Simulation summary

crystal	symmetry	functional	conventional cell volume [Å³]	number of atoms in the cell
TiFeSn	P6<sub>3</sub>/mmc, hexagonal	DFT-PBEsol	90.43	6